DFT results

compound & space group & functional & result & experimental value \\
\hline
hexagonal HfW$_4$C$_5$ & P6$_3$/mmc, hexagonal & r2SCAN & mass per unit volume 15.09 g cm⁻³; E$_{hull}$ (compound itself excluded from the hull) 47 meV/atom; E$_{coh}$ 7.94 eV atom⁻¹; total density of states (TDOS) at E$_F$ 0.10 per eV per atom & - \\
tetragonal Y$_2$NiAl$_4$Ge$_2$ & I4/mmm, tetragonal & r2SCAN & mass per unit volume 4.93 g cm⁻³; E$_{hull}$ (compound itself excluded from the hull) -24 meV/atom; E$_{coh}$ 4.58 eV atom⁻¹; total density of states (TDOS) at E$_F$ 0.33 per eV per atom & - \\
RbBiF6 & R-3m & PBE & mass per unit volume 4.32 g cm⁻³; E$_{hull}$ (compound itself excluded from the hull) -203 meV/atom; E$_{coh}$ 3.49 eV atom⁻¹ & - \\
monoclinic Li$_3$CoMnO$_5$ & C2/m, monoclinic & r2SCAN & mass per unit volume 4.42 g cm⁻³; E$_{hull}$ (compound itself excluded from the hull) 17 meV/atom; E$_{coh}$ 4.73 eV atom⁻¹ & - \\
orthorhombic LaPd$_2$Ga & Cmcm, orthorhombic & r2SCAN & mass per unit volume 8.80 g cm⁻³; E$_{hull}$ (compound itself excluded from the hull) 54 meV/atom; E$_{coh}$ 4.59 eV atom⁻¹; total density of states (TDOS) at E$_F$ 0.48 per eV per atom & - \\
RuGaSb & F-43m & PBEsol & mass per unit volume 8.56 g cm⁻³; total density of states (TDOS) at E$_F$ 0.86 per eV per atom & - \\
tetragonal dilithium cyanamide & I4/mmm, tetragonal & r2SCAN+D4 & mass per unit volume 1.55 g cm⁻³; E$_{hull}$ (compound itself excluded from the hull) -363 meV/atom & density 1.51 g/cm³ (tetragonal) \\
KBaFe2O6 & P4/mmm & r2SCAN & mass per unit volume 5.51 g cm⁻³; E$_{coh}$ 4.67 eV atom⁻¹; total density of states (TDOS) at E$_F$ 0.306 per eV per atom & - \\
tetragonal NbVOF$_5$ & I4mm, tetragonal & r2SCAN+U & mass per unit volume 3.33 g cm⁻³; E$_{hull}$ (compound itself excluded from the hull) -34 meV/atom & - \\
hexagonal La$_2$ZrAl$_3$ & P6$_3$/mmc, hexagonal & r2SCAN & mass per unit volume 5.10 g cm⁻³; E$_{hull}$ (compound itself excluded from the hull) 71 meV/atom; E$_{coh}$ 4.48 eV atom⁻¹; total density of states (TDOS) at E$_F$ 0.73 per eV per atom & - \\
hexagonal Mn$_3$OsH & P6$_3$/mmc, hexagonal & r2SCAN & mass per unit volume 10.41 g cm⁻³; E$_{coh}$ 4.05 eV atom⁻¹; total density of states (TDOS) at E$_F$ 0.44 per eV per atom & - \\
rhombohedral InAlSb$_2$ & R3m, rhombohedral & r2SCAN+rVV10 & mass per unit volume 5.03 g cm⁻³; E$_{hull}$ (compound itself excluded from the hull) 15 meV/atom; E$_{coh}$ 3.20 eV atom⁻¹ & - \\
SrMnHgP2 & P21/m & r2SCAN & mass per unit volume 5.97 g cm⁻³; E$_{coh}$ 3.18 eV atom⁻¹ & - \\
NH4H2PSe2 & Cmme & r2SCAN+D4 & mass per unit volume 2.51 g cm⁻³; E$_{hull}$ (compound itself excluded from the hull) -60 meV/atom & - \\
B2 LiMg & Pm$\bar{3}$m, cubic & PBEsol & mass per unit volume 1.30 g cm⁻³; total density of states (TDOS) at E$_F$ 0.42 per eV per atom & - \\
cubic Li$_2$AuBi & F$\bar{4}$3m, cubic & r2SCAN & mass per unit volume 9.10 g cm⁻³; E$_{coh}$ 2.68 eV atom⁻¹; total density of states (TDOS) at E$_F$ 0.10 per eV per atom & - \\
cubic LiIrSb & F$\bar{4}$3m, cubic & PBEsol & mass per unit volume 9.68 g cm⁻³; total density of states (TDOS) at E$_F$ 0.54 per eV per atom & - \\
tetragonal Mn$_2$Pd$_2$SbTe & P$\bar{4}$m2, tetragonal & r2SCAN & mass per unit volume 7.76 g cm⁻³; E$_{hull}$ (compound itself excluded from the hull) 43 meV/atom; E$_{coh}$ 3.72 eV atom⁻¹; total density of states (TDOS) at E$_F$ 0.19 per eV per atom & - \\
Fe2Cr3O12 & R32 & r2SCAN+U & mass per unit volume 2.87 g cm⁻³ & - \\
Li2CrSiO4 & P-42c & r2SCAN+U & mass per unit volume 3.32 g cm⁻³; E$_{hull}$ (compound itself excluded from the hull) 110 meV/atom & - \\
EuMgZn & Pnma & PBE & mass per unit volume 5.21 g cm⁻³; E$_{hull}$ (compound itself excluded from the hull) 12 meV/atom; E$_{coh}$ 1.73 eV atom⁻¹; total density of states (TDOS) at E$_F$ 0.93 per eV per atom & - \\
CsTaO2(OH)2 & Ama2 & r2SCAN & mass per unit volume 6.43 g cm⁻³; E$_{coh}$ 5.20 eV atom⁻¹ & - \\
monoclinic Nb$_2$O$_4$IBr & Pm, monoclinic & rev-vdW-DF2 & mass per unit volume 5.14 g cm⁻³ & - \\
CsKBe2O3 & C2/m & r2SCAN & mass per unit volume 3.13 g cm⁻³; E$_{hull}$ (compound itself excluded from the hull) 28 meV/atom; E$_{coh}$ 4.79 eV atom⁻¹ & - \\
tetragonal YNi$_4$P$_2$ & P4$_2$/mnm, tetragonal & r2SCAN & mass per unit volume 7.19 g cm⁻³; E$_{coh}$ 5.07 eV atom⁻¹; total density of states (TDOS) at E$_F$ 0.72 per eV per atom & - \\
rhombohedral Mg$_2$InNbO$_6$ & R3, rhombohedral & r2SCAN+rVV10 & mass per unit volume 5.23 g cm⁻³; E$_{coh}$ 5.73 eV atom⁻¹ & - \\
cubic SrTl$_3$ & Pm$\bar{3}$m, cubic & r2SCAN & mass per unit volume 9.63 g cm⁻³; E$_{hull}$ (compound itself excluded from the hull) 27 meV/atom; E$_{coh}$ 2.31 eV atom⁻¹; total density of states (TDOS) at E$_F$ 0.57 per eV per atom & - \\
monoclinic plumbous bromide & C2/m, monoclinic & r2SCAN+rVV10 & mass per unit volume 6.30 g cm⁻³; E$_{coh}$ 3.06 eV atom⁻¹ & PbBr2 (Pnma): density 6.676 g/cm³ (273 K), cohesive energy 167.6 kcal/mol, or 2.423 eV per atom (298 K) \\
orthorhombic RbNaNiP$_2$ & Cmcm, orthorhombic & r2SCAN & mass per unit volume 3.43 g cm⁻³; E$_{hull}$ (compound itself excluded from the hull) -16 meV/atom; E$_{coh}$ 3.22 eV atom⁻¹ & - \\
rosiaite-type lead metaantimonate & - & r2SCAN+rVV10 & mass per unit volume 6.95 g cm⁻³; E$_{hull}$ (compound itself excluded from the hull) -64 meV/atom; E$_{coh}$ 4.47 eV atom⁻¹ & - \\
trigonal Cs$_2$BaEuI$_6$ & P31c, trigonal & PBE & mass per unit volume 3.71 g cm⁻³; E$_{hull}$ (compound itself excluded from the hull) 9 meV/atom; E$_{coh}$ 2.98 eV atom⁻¹ & - \\
tetragonal CsNiCoF$_7$ & P4mm, tetragonal & r2SCAN+U & mass per unit volume 4.31 g cm⁻³; E$_{hull}$ (compound itself excluded from the hull) 70 meV/atom & - \\